TiCdCs2O4 in I-4, #82 / PBEsol / cell volume V 318.9 Å³ / number of formula units Z 2
tetragonal Mn2Sb in P4/nmm / r2SCAN / cell volume V (Z = 2) 113.5 Å³
C2F6Te in P21/m, #11 / rev-vdW-DF2 / cell volume V 267.4 Å³ / number of formula units Z 2
BaTa2O6 in P-31m / PBEsol / cell volume V 138.9 Å³ / number of atoms in the cell 9
MgAg2GeS2Te2 in Fmm2, #42 / BEEF-vdW / cell volume V 901.0 Å³ / number of formula units Z 4 / volume per atom 28.16 Å³
Pd6Pt2SiGe7 in Cm, #8 / PET-OMat-S (machine-learned potential) / cell volume V (32 atoms) 528.5 Å³ / volume per atom 16.52 Å³
Fe2Ni2OsIr7 in Cmm2 / PET-OMat-S (machine-learned potential) / cell volume V (48 atoms) 650.1 Å³
Zr3HfSi4C8 in Cm, #8 / PET-MAD-S 1.6 (machine-learned potential) / cell volume V 408.1 Å³ / number of atoms in the cell 32
GaAlSb2 in Cm / PBEsol / cell volume V 182.6 Å³ / number of atoms in the cell 8
zinc-blende BeSe in F-43m, #216 / PET-OMAD-S (machine-learned potential) / cell volume V 135.1 Å³ / number of atoms in the cell 8 / volume per atom 16.89 Å³
AuPd3 in I4/mmm, #139 / PBEsol / cell volume V (8 atoms) 121.1 Å³
SnSi3O6 in R-3 / rev-vdW-DF2 / cell volume V (hexagonal axes) 790.9 Å³ / number of formula units Z 6 / volume per atom 13.18 Å³
KFeCoP2 in I-4m2 / r2SCAN / cell volume V 179.8 Å³ / number of atoms in the cell 10
Sr4Te3 in R-3m / HSE06 / cell volume V (hexagonal axes) 865.9 Å³ / number of atoms in the cell 21
Pt2MoW in Pmm2, #25 / PBEsol / cell volume V (4 atoms) 59.88 Å³
TcLi2F6 in P42/mnm, #136 / r2SCAN / cell volume V 196.6 Å³ / number of formula units Z 2